Calculated properties

compound	space group	system	theory	remark	result
BeLiAs	P4/nmm, no. 129	-	r2SCAN + SOC	-	undoped Seebeck coefficient with scattering by density of states (900 K) -414 μV/K
Cs7SbTe2	P21/m	-	DD-RSH-CAM	-	computed band gap by DD-RSH-CAM 1.69 eV
NaInSn2Br8	P2/m	-	r2SCAN+rVV10	-	energy above hull 48 meV/atom; cohesive energy 2.88 eV/atom; density 4.39 g/cm³; formation energy with spin-orbit coupling -0.996 eV/atom
Y2Se2Te	Immm, no. 71	-	PBEsol	-	hole mass (harmonic mean over directions) 0.299 m_e; shear modulus (Hill average) 22.51 GPa; Young's modulus (Hill average) 57.11 GPa; Poisson's ratio (Hill average) 0.268; longitudinal speed of sound in a polycrystal 3.776 km/s
Ga3Al2PAs4	R3m	on the lattice of In3Al2PAs4	PET-MAD-S 1.6 (machine-learned potential)	-	lowest optical phonon at the zone centre (negative if imaginary) 47.81 cm⁻¹
film of Ni3B on O-terminated diamond(111)	-	-	r2SCAN with HSE06 band edges	this method failed its lab check	electron barrier 3.10 eV; hole barrier 2.20 eV
IrNdSb	I4_1md, no. 109	-	PBEsol+SOC	-	density of states within about 0.2 eV of the Fermi level 2.120 states/eV per atom; largest spin moment on one atom 2.960 μB; largest orbital moment on one atom, in size 1.883 μB
SnInCu(100) surface	P4/nmm, no. 129	thickness t = 9.0 Å	LDA	-	work function 4.49 eV
α-TiNBr	Pmmn	-	r2SCAN+D4	-	computed least direct gap 0.90 eV
rutile-type iridium(IV) oxide	-	-	r²SCAN	-	mean phonon frequency (Ir) 213 cm-1; mean phonon frequency (O) 550 cm-1
Mg7S3Te4	Imm2, no. 44	-	MACE-MPA-0 (machine-learned potential)	without LO-TO splitting	highest zone-center phonon frequency 344 cm-1
ZrTaP	Pnma	-	r²SCAN	-	elastic constant (C44) 134 GPa; elastic constant (C55) 91.7 GPa; elastic constant (C66) 147 GPa
TiRb2SeS2	Cmcm, no. 63	-	HSE06	-	computed least direct gap 2.03 eV; computed band gap with spin-orbit coupling 2.03 eV
cubic Y2O3	Ia-3	Ge on Y's site next to Ge on Y's site	HSE06	-	metastable transition level above valence band (-1/-2) 3.65 eV; metastable transition level below conduction band (-1/-2) 2.00 eV; metastable transition level above valence band (-2/-3) 5.21 eV; metastable transition level below conduction band (-2/-3) 0.45 eV
β-Ga2O3	C2/m	Be on Ga's site next to interstitial H	HSE06	-	net spin moment (charge +1) 1 μB; net spin moment (charge 0) 0 μB
ScAgBaTe2Se	Cmcm, no. 63	point defect V_Se	r2SCAN+rVV10 with HSE06 band edges	further charges may be stable; By its imaginary polar vibration the perfect crystal would distort at 0 K, and these numbers are for the undistorted form	zero phonon line (electron capture at charge +1) 0.98 eV; relaxation energy (electron capture at charge +1) 0.37 eV; mean phonon energy (electron capture at charge +1) 17 meV; lower bound on the Huang Rhys factor (electron capture at charge +1) 21.5; classical barrier to nonradiative capture (electron capture at charge +1) 0.25 eV; emission peak if radiative (electron capture at charge +1) 0.61 eV
Al2Ga2Yb(100) surface	I4/mmm, no. 139	thickness t = 8.3 Å	r2SCAN+SOC	-	density of states within about 0.2 eV of the Fermi level 2.576 states/eV per atom
In2LaBr5(100) surface	Pnma, no. 62	-	r²SCAN	-	surface energy 0.14 J/m2
BiZnSr2As	P2_1/m, no. 11	-	r2SCAN+rVV10	-	elastic constant (C44) 25.1 GPa; elastic constant (C55) 10.8 GPa; elastic constant (C66) 21.8 GPa; elastic constant (C15) 7.2 GPa; elastic constant (C25) -1.3 GPa; elastic constant (C35) 0.0 GPa
Cu4CaSbAs	Cmmm, no. 65	6 GPa	r²SCAN	-	computed band gap 0.00 eV
LaHS	P6_3/mmc, no. 194	-	r²SCAN	-	band centre from the valence band top (filled shells, S 3p) -1.40 eV
PdTiZr	P4/nmm, no. 129	-	r²SCAN	-	density 7.561 g/cm³; mean distance to the nearest neighbour 2.786 Å; lattice constant a 3.191 Å; lattice constant c 10.59 Å; mean distance from the Pd site to its 13 nearest neighbours 2.963 Å
Cr5AgS8	P2_1/m, no. 11	-	r²SCAN	-	bulk modulus 65 GPa
strontium orthoplumbate (Sr2PbO4)	Pbam, no. 55	at 300 kelvin	r²SCAN	-	median free path (heat carriers) 59 nm; median speed (heat carriers) 2.5 km/s; median lifetime (heat carriers) 21 ps